Computed values

Compound & Space group & System & Theory & Remark & Mean electron mass [m_e] \\
\hline
Y3VO6 & Cmc2_1, no. 36 & - & r2SCAN+U & - & 24.00 \\
SrCa2H6 & Immm, no. 71 & - & DFT-r2SCAN & - & 0.55 \\
ordered Hf0.5Zr0.25Ti0.25SSe & P1, no. 1 & - & rVV10 & doubtful: the gap is so narrow that the bands may be inverted & 0.57 \\
Rb2CaYbSb2 & P-4m2, no. 115 & - & r2SCAN+rVV10 & - & 0.68 \\
Cs2BaCdAs2 & C2 & - & DFT-PBEsol & - & 0.17 \\
BaAs & P-6m2, no. 187 & - & r2SCAN+rVV10 & - & 0.20 \\
HfZrSiO6 & I4mm, no. 107 & constrained to the HfZrTiO6 lattice & MS-B86bl & - & 0.26 \\
AuPF6 & Fm-3m, no. 225 & - & DFT (LDA) & - & 0.55 \\
Gd3BiO4I4 & Amm2, no. 38 & - & r2SCAN+rVV10 & - & 4.10 \\
Al5P2As3 & I-4m2 & - & DFT-PBEsol & doubtful & 0.32 \\
Zn3WN4 & I-42m & - & DFT-r2SCAN & - & 0.74 \\
CsInIBr & Pm, no. 6 & - & r2SCAN+rVV10 & - & 0.64 \\
LaTa7O19 & P-6c2 & - & DFT-r2SCAN & - & 2.10 \\
Al2VCl8 & C2/c & - & r2SCAN+U+rVV10 & - & 14.00 \\
CsPbBiI6 & P312 & - & TASK & doubtful & 2.79 \\
MgNi2O4 & I4_1/a, no. 88 & - & r2SCAN+U & - & 1.80 \\
Na3Ba2CaP2Bi & Amm2 & - & MGGAC & doubtful & 0.45 \\
YSiBO5 & P31 & - & DFT-r2SCAN & - & 3.10 \\
Ba3La2UN6 & C2/m, no. 12 & - & DFT-r2SCAN & - & 0.71 \\
CsClI6 & R-3m, no. 166 & - & DFT (LDA) & doubtful: the gap is so narrow that the bands may be inverted & 0.26 \\
C4H8N2O2S & P-1, no. 2 & - & r2SCAN+D3(BJ) & doubtful & 3.67 \\
GaBPAs & Pmm2 & - & HLE16 & - & 0.30 \\
Sc3InSi4O14 & R-3m, no. 166 & - & DFT-PBEsol & - & 0.56 \\
RbAg2MnCl8 & P-1, no. 2 & - & r2SCAN+U+rVV10 & - & 5.30 \\
Sc6SeO12 & R-3, no. 148 & - & DFT-r2SCAN & - & 1.90 \\
CdGaAlTe4 & I-4, no. 82 & - & r2SCAN+rVV10 & - & 0.34 \\
TlCoVS3 & P2_1/m, no. 11 & - & DFT-r2SCAN & - & 3.00 \\
BaTi4O9 & Pmmn, no. 59 & - & r2SCAN, without spin-orbit coupling, over all directions & - & 2.39 \\
Na2PdIBr6 & P1, no. 1 & - & r2SCAN+rVV10 & - & 4.90 \\
RbTlLi2Cd2Te4 & C222, no. 21 & - & MN12-SX & - & 0.43 \\
CoZrSbO6 & P4_2nm, no. 102 & - & r2SCAN+U & - & 24.00 \\
Ba2Ag2ZnO2S2 & I4/mmm, no. 139 & - & DFT-PBEsol & - & 0.16 \\